Simulation summary

Crystal & Space group & Method & Result \\
\hline
tetragonal BaPbNb₂O₆ & P4/mmm & MACE-MPA-0 (machine-learned potential) & unit cell volume 141.6 Å³; number of atoms in the cell 10; volume per atom 14.16 Å³ \\
MgLaCuP2 & P3m1 & r2SCAN+SOC & unit cell volume 103.1 Å³; number of atoms in the cell 5 \\
orthorhombic BaPdS & Immm & r²SCAN & unit cell volume (24 atoms) 688.8 Å³; volume per atom 28.70 Å³ \\
Ti2Pt2GeSi & P-4m2 & r²SCAN & unit cell volume 103.1 Å³; number of formula units Z 1 \\